First-principles data

At the r2SCAN+rVV10 level, FrLiMgSe2 (No. 119) shows an in-plane (ab) electron effective mass of 0.22 m₀ and a me*[001] of 0.24 m₀.